[r2SCAN] Ti5Sn3 (P63/mcm): lattice vibrational entropy at 50 K = 21.6 J/(mol K), lattice vibrational entropy at 100 K = 78.4 J/(mol K), lattice vibrational entropy at 200 K = 180.0 J/(mol K), lattice vibrational entropy at 298 K = 251.2 J/(mol K), lattice vibrational entropy at 600 K = 385.6 J/(mol K), lattice vibrational entropy at 1000 K = 486.4 J/(mol K)
[r²SCAN+rVV10] RbSmSe2 (R-3m): lattice vibrational entropy at 50 K = 26.4 J/(mol K), lattice vibrational entropy at 100 K = 71.6 J/(mol K), lattice vibrational entropy at 200 K = 132.8 J/(mol K), lattice vibrational entropy at 298 K = 170.8 J/(mol K), lattice vibrational entropy at 600 K = 239.6 J/(mol K), lattice vibrational entropy at 1000 K = 290.4 J/(mol K)
[r2SCAN] tetragonal sodium copper oxide (NaCuO) (I4/mmm, tetragonal): lattice vibrational entropy at 50 K = 6.6 J/(mol K), lattice vibrational entropy at 100 K = 23.4 J/(mol K), lattice vibrational entropy at 200 K = 54.6 J/(mol K), lattice vibrational entropy at 298 K = 78.3 J/(mol K), lattice vibrational entropy at 600 K = 125.7 J/(mol K), lattice vibrational entropy at 1000 K = 162.9 J/(mol K)
[r²SCAN+rVV10] PdTe2 (P-3m1): lattice vibrational entropy at 50 K = 19.2 J/(mol K), lattice vibrational entropy at 100 K = 51.9 J/(mol K), lattice vibrational entropy at 200 K = 96.9 J/(mol K), lattice vibrational entropy at 298 K = 125.4 J/(mol K), lattice vibrational entropy at 600 K = 177.0 J/(mol K), lattice vibrational entropy at 1000 K = 215.1 J/(mol K); vs observed: standard entropy 30.25 cal/(mol K) (298 K)
[r2SCAN] tetragonal barium gadolinium scandium oxide (BaGd2Sc2O7) (P42/mnm, tetragonal): lattice vibrational entropy at 50 K = 20 J/(mol K), lattice vibrational entropy at 100 K = 72 J/(mol K), lattice vibrational entropy at 200 K = 182 J/(mol K), lattice vibrational entropy at 298 K = 272 J/(mol K), lattice vibrational entropy at 600 K = 460 J/(mol K), lattice vibrational entropy at 1000 K = 607 J/(mol K)
[r²SCAN+rVV10] triclinic Ca(H2PO4)2·H2O (P-1, triclinic): lattice vibrational entropy at 50 K = 20 J/(mol K), lattice vibrational entropy at 100 K = 67 J/(mol K), lattice vibrational entropy at 200 K = 160 J/(mol K), lattice vibrational entropy at 298 K = 241 J/(mol K), lattice vibrational entropy at 600 K = 437 J/(mol K), lattice vibrational entropy at 1000 K = 619 J/(mol K); vs observed: standard entropy 62.1 cal/(mol K) for Ca(H2PO4)2(H2O) (298.16 K, low-temperature calorimetry)
[r2SCAN] monoclinic AsBiO4 (P21/c, monoclinic): lattice vibrational entropy at 50 K = 16.2 J/(mol K), lattice vibrational entropy at 100 K = 45.6 J/(mol K), lattice vibrational entropy at 200 K = 98.4 J/(mol K), lattice vibrational entropy at 298 K = 139.8 J/(mol K), lattice vibrational entropy at 600 K = 228.6 J/(mol K), lattice vibrational entropy at 1000 K = 300.6 J/(mol K); vs observed: AsBiO4 (phase not stated): standard entropy 168.07 J/(mol K) (298.15 K)
[r2SCAN] Ru2TiGe (Fm-3m): lattice vibrational entropy at 50 K = 4.4 J/(mol K), lattice vibrational entropy at 100 K = 25.6 J/(mol K), lattice vibrational entropy at 200 K = 72.8 J/(mol K), lattice vibrational entropy at 298 K = 107.6 J/(mol K), lattice vibrational entropy at 600 K = 174.0 J/(mol K), lattice vibrational entropy at 1000 K = 224.4 J/(mol K)
[r2SCAN] BaZn2 (C2/c): lattice vibrational entropy at 50 K = 29.1 J/(mol K), lattice vibrational entropy at 100 K = 67.8 J/(mol K), lattice vibrational entropy at 200 K = 115.8 J/(mol K), lattice vibrational entropy at 298 K = 144.9 J/(mol K), lattice vibrational entropy at 600 K = 196.8 J/(mol K), lattice vibrational entropy at 1000 K = 234.9 J/(mol K)
[r2SCAN] orthorhombic O4SSiY2 (Pbcm, orthorhombic): lattice vibrational entropy at 50 K = 8.0 J/(mol K), lattice vibrational entropy at 100 K = 36.0 J/(mol K), lattice vibrational entropy at 200 K = 100.0 J/(mol K), lattice vibrational entropy at 298 K = 153.6 J/(mol K), lattice vibrational entropy at 600 K = 269.6 J/(mol K), lattice vibrational entropy at 1000 K = 365.6 J/(mol K)
[r2SCAN] triclinic BF3Na2O4S (P-1, triclinic): lattice vibrational entropy at 50 K = 21 J/(mol K), lattice vibrational entropy at 100 K = 67 J/(mol K), lattice vibrational entropy at 200 K = 151 J/(mol K), lattice vibrational entropy at 298 K = 218 J/(mol K), lattice vibrational entropy at 600 K = 367 J/(mol K), lattice vibrational entropy at 1000 K = 495 J/(mol K)
[r²SCAN+rVV10] tetragonal magnesium gallium aluminum telluride (MgGaAlTe4) (I-4, tetragonal): lattice vibrational entropy at 50 K = 48.3 J/(mol K), lattice vibrational entropy at 100 K = 112.7 J/(mol K), lattice vibrational entropy at 200 K = 207.9 J/(mol K), lattice vibrational entropy at 298 K = 271.6 J/(mol K), lattice vibrational entropy at 600 K = 389.9 J/(mol K), lattice vibrational entropy at 1000 K = 478.1 J/(mol K)
[r²SCAN+rVV10] tetragonal ordered Ba0.5Sr0.5Te2 (P4/nbm, tetragonal): lattice vibrational entropy at 50 K = 30.0 J/(mol K), lattice vibrational entropy at 100 K = 68.4 J/(mol K), lattice vibrational entropy at 200 K = 115.8 J/(mol K), lattice vibrational entropy at 298 K = 144.9 J/(mol K), lattice vibrational entropy at 600 K = 196.5 J/(mol K), lattice vibrational entropy at 1000 K = 234.6 J/(mol K)
[r²SCAN+rVV10] tetragonal vanadium telluride (VTe) (P4/nmm, tetragonal): lattice vibrational entropy at 50 K = 10.0 J/(mol K), lattice vibrational entropy at 100 K = 26.4 J/(mol K), lattice vibrational entropy at 200 K = 52.4 J/(mol K), lattice vibrational entropy at 298 K = 70.4 J/(mol K), lattice vibrational entropy at 600 K = 104.0 J/(mol K), lattice vibrational entropy at 1000 K = 129.2 J/(mol K)
[r2SCAN] tetragonal silver manganese tin sulfide (Ag2MnSnS4) (I-4, tetragonal): lattice vibrational entropy at 50 K = 58.4 J/(mol K), lattice vibrational entropy at 100 K = 124.8 J/(mol K), lattice vibrational entropy at 200 K = 227.2 J/(mol K), lattice vibrational entropy at 298 K = 297.6 J/(mol K), lattice vibrational entropy at 600 K = 431.2 J/(mol K), lattice vibrational entropy at 1000 K = 532.0 J/(mol K)
[r2SCAN] monoclinic silver zinc fluoride (AgZnF4) (P21/c, monoclinic): lattice vibrational entropy at 50 K = 16.2 J/(mol K), lattice vibrational entropy at 100 K = 52.2 J/(mol K), lattice vibrational entropy at 200 K = 119.4 J/(mol K), lattice vibrational entropy at 298 K = 169.2 J/(mol K), lattice vibrational entropy at 600 K = 266.4 J/(mol K), lattice vibrational entropy at 1000 K = 341.4 J/(mol K)
[r2SCAN] SrNi2Si (Pmmn): lattice vibrational entropy at 50 K = 11.6 J/(mol K), lattice vibrational entropy at 100 K = 39.6 J/(mol K), lattice vibrational entropy at 200 K = 88.8 J/(mol K), lattice vibrational entropy at 298 K = 124.0 J/(mol K), lattice vibrational entropy at 600 K = 190.4 J/(mol K), lattice vibrational entropy at 1000 K = 240.8 J/(mol K)
[r²SCAN+rVV10] orthorhombic FGaTe (Pnnm, orthorhombic): lattice vibrational entropy at 50 K = 17.7 J/(mol K), lattice vibrational entropy at 100 K = 44.1 J/(mol K), lattice vibrational entropy at 200 K = 83.4 J/(mol K), lattice vibrational entropy at 298 K = 109.5 J/(mol K), lattice vibrational entropy at 600 K = 159.3 J/(mol K), lattice vibrational entropy at 1000 K = 196.8 J/(mol K)
[r²SCAN+rVV10] monoclinic thallium beryllium bromide (Tl2BeBr4) (P21/m, monoclinic): lattice vibrational entropy at 50 K = 93.8 J/(mol K), lattice vibrational entropy at 100 K = 177.8 J/(mol K), lattice vibrational entropy at 200 K = 278.6 J/(mol K), lattice vibrational entropy at 298 K = 342.3 J/(mol K), lattice vibrational entropy at 600 K = 459.9 J/(mol K), lattice vibrational entropy at 1000 K = 548.1 J/(mol K)
[r2SCAN] TiFeIrAl (F-43m): lattice vibrational entropy at 50 K = 4.0 J/(mol K), lattice vibrational entropy at 100 K = 20.4 J/(mol K), lattice vibrational entropy at 200 K = 61.6 J/(mol K), lattice vibrational entropy at 298 K = 94.4 J/(mol K), lattice vibrational entropy at 600 K = 159.2 J/(mol K), lattice vibrational entropy at 1000 K = 209.2 J/(mol K)
[r2SCAN] orthorhombic lutetium zirconium oxide (Lu2ZrO5) (Cmcm, orthorhombic): lattice vibrational entropy at 50 K = 12.0 J/(mol K), lattice vibrational entropy at 100 K = 44.8 J/(mol K), lattice vibrational entropy at 200 K = 112.8 J/(mol K), lattice vibrational entropy at 298 K = 169.6 J/(mol K), lattice vibrational entropy at 600 K = 292.0 J/(mol K), lattice vibrational entropy at 1000 K = 389.6 J/(mol K)
[r²SCAN+U] 2H delafossite AgCoO2: lattice vibrational entropy at 50 K = 4.8 J/(mol K), lattice vibrational entropy at 100 K = 18.0 J/(mol K), lattice vibrational entropy at 200 K = 46.0 J/(mol K), lattice vibrational entropy at 298 K = 71.6 J/(mol K), lattice vibrational entropy at 600 K = 130.0 J/(mol K), lattice vibrational entropy at 1000 K = 178.0 J/(mol K)
[r2SCAN] orthorhombic La3Pd4Zn4 intermetallic (Immm, orthorhombic): lattice vibrational entropy at 50 K = 81 J/(mol K), lattice vibrational entropy at 100 K = 208 J/(mol K), lattice vibrational entropy at 200 K = 377 J/(mol K), lattice vibrational entropy at 298 K = 482 J/(mol K), lattice vibrational entropy at 600 K = 671 J/(mol K), lattice vibrational entropy at 1000 K = 811 J/(mol K)
[r²SCAN+rVV10] Mg4Te3Se (R3m): lattice vibrational entropy at 50 K = 51.2 J/(mol K), lattice vibrational entropy at 100 K = 117.6 J/(mol K), lattice vibrational entropy at 200 K = 222.4 J/(mol K), lattice vibrational entropy at 298 K = 294.4 J/(mol K), lattice vibrational entropy at 600 K = 428.8 J/(mol K), lattice vibrational entropy at 1000 K = 529.6 J/(mol K)